Computed values

DD-RSH-CAM run on tetragonal AgCd₂AlTe₄ in I-42m, no. 121, V_{Te} center (remark: further charges may be stable) finished: charge-state transition level (+2/0) referenced to the VBM = 0.83 eV, charge-state transition level (+2/0) under the CBM = 1.40 eV, charge-state transition level (0/−2) referenced to the VBM = 1.79 eV, charge-state transition level (0/−2) under the CBM = 0.44 eV
r²SCAN run on Si-I, Bi_{Si}–Au_{Si} center finished: charge-state transition level (+1/0) referenced to the VBM = 0.09 eV, charge-state transition level (0/−1) referenced to the VBM = 0.52 eV